DFT results

PET-OMat-S (machine-learned potential) predicts that PtRhTi2Ge2 in P-6m2, No. 187 has a volume of the conventional unit cell of 91.61 Å³ and a number of atoms in the cell of 6.

GGA-PBEsol predicts that SnPb3S8 in P422 has a volume of the conventional unit cell (Z = 1) of 271.4 Å³.

GGA-PBEsol predicts that cadmium(II) telluride in P42/mnm, No. 136 has a volume of the conventional unit cell (Z = 4) of 288.9 Å³.

MACE-MPA-0 (machine-learned potential) gives WTaTi2N4 in I4/mmm, No. 139 a volume of the conventional unit cell of 159.7 Å³ and a number of formula units Z of 2.

GGA-PBEsol predicts that AgIrLa2 in P4/mmm, No. 123 has a volume of the conventional unit cell of 95.37 Å³ and a number of formula units Z of 1.

GGA-PBEsol gives iron monoselenide in P63/mmc, No. 194 a volume of the conventional unit cell of 58.03 Å³ and a number of formula units Z of 2.

PBE+U predicts that V2Cr2Cu2O11 in C2/m, No. 12 has a volume of the conventional unit cell of 413.1 Å³, a number of atoms in the cell of 34 and a volume per atom of 12.15 Å³.

GGA-PBEsol gives Mo2Ta in I4/mmm, No. 139 a volume of the conventional unit cell (6 atoms) of 96.05 Å³ and a volume per atom of 16.01 Å³.